Zr3Ti3C4 (space group P3m1) by GGA-PBEsol -> unit cell volume (10 atoms) 137.9 Å³
CsZnAs (space group P$\bar{6}$m2) by LAK -> conventional cell volume 96.59 Å³, number of atoms in the cell 3
InBi$_{3}$STe$_{5}$ (space group Cm) by optB88-vdW -> cell volume (20 atoms) 712.3 Å³
BaS (space group P63/mmc) by r²SCAN -> unit-cell volume (Z = 2) 130.4 Å³
KNbS2 (space group P63/mmc) by r²SCAN -> volume of the conventional unit cell 160.6 Å³, number of atoms in the cell 8
CuPt-ordered InGaAs$_{2}$ by LDA -> volume of the unit cell (hexagonal axes, 12 atoms) 302.0 Å³
Ti$_{5}$C$_{2}$N$_{3}$ (space group I4/mmm) by GGA-PBE -> conventional cell volume 196.1 Å³, number of atoms in the cell 20
SrCo2PtO6 (space group C2/m) by r²SCAN -> unit cell volume 254.2 Å³, number of atoms in the cell 20
In$_{5}$AlP$_{4}$Sb$_{2}$ (space group Pm) by PET-OMAD-S (machine-learned potential) -> unit-cell volume 328.2 Å³, number of formula units Z 1, volume per atom 27.35 Å³
GaIn$_{4}$AsPSb$_{3}$ (space group Pm) by GGA-PBEsol -> unit cell volume 604.9 Å³, number of formula units Z 2, volume per atom 30.24 Å³
FrRbK$_{2}$OI$_{2}$ (space group I4mm) by GGA-PBEsol -> volume of the unit cell 537.2 Å³, number of formula units Z 2
YFeCo (space group P$\bar{6}$m2) by r²SCAN -> volume of the unit cell (Z = 1) 53.25 Å³